{"formula": "La2AsSe", "sg": "Fmmm", "xc": "HSE06", "remark": "doubtful: it includes the strain energy of another functional's geometry", "E − E(Pmmn ordering) [meV atom⁻¹]": -2.138}